Task: estimate the r2SCAN with HSE06 band edges result for F$_{O}$ in monoclinic rubidium tantalate (Wyckoff position 4i (0.33, 0, 0.91)) (remark: further charges may be stable).
Answer: zero-phonon line energy E$_{ZPL}$ for capture of a hole by the defect with charge 0 4.37 eV, lattice reorganization energy λ (h⁺ capture, initial q = 0) 1.03 eV, average vibrational quantum for hole capture by a center of charge 0 80 meV, lower bound to the Huang-Rhys S factor for hole capture at a centre in charge state 0 12.9, classical barrier ΔE$_{b}$ for non-radiative hole capture in the 0 charge state 2.73 eV and peak photon energy emitted if hole capture by the 0 charge state is radiative 3.35 eV

Q: What does LDA give for Au$_{3}$Ag$_{2}$In intermetallic (P$\bar{6}$m2)?
A: The formation energy is 0.01 eV/atom.

Task: estimate the r2SCAN result for Tl2Cd2(SO4)3 (P212121).
Answer: ΔE$_{hull}$ 0.0 meV atom⁻¹, atomization energy per atom 4.08 eV/atom, mass density 5.47 g/cm³ and formation energy E$_{f}$ calculated with spin–orbit coupling (SOC) -1.465 eV/atom

Q: What does r2SCAN give for Ir$_{5}$Ga intermetallic (Cmmm)?
A: The average QTAIM atomic volume of Ir is 15.1 Å³ and the average QTAIM atomic volume of Ga is 9.7 Å³.

Q: What does DD-RSH-CAM give for Ru on Ba's site in rhombohedral BaTiO3 (R3m) (remark: further charges may be stable)?
A: The spectral width of the emission at T = 300 K (e⁻ capture, initial q = +2) is 0.68 eV.

Task: estimate the r2SCAN+U result for K$_{3}$Ce$_{2}$YO$_{6}$ (potassium cerium yttrium oxide) (C2/m).
Answer: ΔE$_{hull}$ 6 meV atom⁻¹ and mass density 4.65 g/cm³

Task: estimate the r2SCAN result for Cu$_{2}$ZnSnS$_{4}$ (copper zinc tin sulfide) (Pmn2$_{1}$).
Answer: size of the Zn NMR quadrupolar coupling C$_{Q}$ 0.989 MHz, frequency of the uppermost Zn NQR line 0.295 MHz, electric field gradient (EFG) V$_{zz}$ at tin nuclei 1.26 ×10²¹ V/m² and η of the EFG at Sn 0.30

Task: estimate the r2SCAN+rVV10 result for glassy H$_{50}$B$_{20}$N$_{18}$C$_{12}$ (ρ = 1.810 g/cm³) (remark: a learned potential made the glass; the glass is under strong stress).
Answer: harmonic specific heat at 100 K 0.302 J/g·K, harmonic specific heat at 150 K 0.534 J/g·K, harmonic specific heat at 200 K 0.763 J/g·K, harmonic specific heat at 250 K 0.988 J/g·K, harmonic specific heat at 300 K 1.21 J/g·K and harmonic specific heat at 400 K 1.61 J/g·K

Task: estimate the r2SCAN+rVV10 result for C$_{12}$H$_{26}$Cl$_{2}$N$_{6}$O$_{12}$Pd (P$\bar{1}$).
Answer: average QTAIM atomic volume of N 8.3 Å³, average QTAIM atomic volume of H 5.5 Å³, average QTAIM atomic volume of Pd 17.4 Å³, average QTAIM atomic volume of C 7.7 Å³, average QTAIM atomic volume of O 15.6 Å³ and average QTAIM atomic volume of Cl 5.3 Å³

Q: What does SevenNet-l3i5 (machine-learned potential) give for ScMnGe (scandium manganese germanide) (P$\bar{6}$2m)?
A: The formation energy is -0.60 eV/atom.

Task: estimate the r2SCAN+U shifted to the HSE06 gap result for K$_{2}$CaVF$_{6}$ (potassium calcium vanadium fluoride) (Fm$\bar{3}$m).
Answer: refractive index n (λ → ∞) 1.46, high-frequency relative permittivity 2.12, n at 589 nm 1.47, Abbe number (ν$_{d}$) 75, energy at which direct absorption first reaches 1 per micrometre 5.50 eV and computed absorption onset relative to the band gap 2.46 eV

Q: What does r2SCAN give for Fe$_{2}$GaSi (iron gallium silicide) (P4/mmm)?
A: The formation energy is -0.06 eV/atom.

Q: What does r2SCAN+rVV10 give for P21/m V2O5(001) on P-3m1 Pr2O2S(0001)?
A: The work of separation W$_{sep}$ is 0.49 J m⁻², the shortest distance across the interface is 2.61 Å and the interfacial dipole shift is 1.99 eV.

Q: What does r2SCAN give for CaO (calcia) (P6$_{3}$/mmc) (temp. 300 K)?
A: The phonon frequency at which cumulative κ$_{lat}$ reaches 50% of the total is 104 cm⁻¹ and the phonon frequency at which cumulative κ$_{lat}$ reaches 90% of the total is 242 cm⁻¹.

Task: estimate the PBEsol result for GaAl$_{2}$As$_{3}$ (gallium aluminum arsenide) (C222$_{1}$).
Answer: cell volume per atom 22.9 A^3/atom

Q: What does r2SCAN give for Pd5Pt6Ga (Immm)?
A: The product of resistivity and electron mean free path along the least favourable axis is 10.0 ×10⁻¹⁶ Ω m².